orthorhombic TiGeSi (Fdd2, No. 43) / r2SCAN / volume: 15 Å³ per atom
cubic MgSiNi3 (Pm-3m, No. 221) / PBEsol / volume: 15 Å³ per atom
Ba2PdWO6 (I4/m) / r2SCAN / volume: 14 Å³ per atom
monoclinic ordered GeI0.5Cl3.5 (Cm, No. 8) / rev-vdW-DF2 / volume: 32 Å³ per atom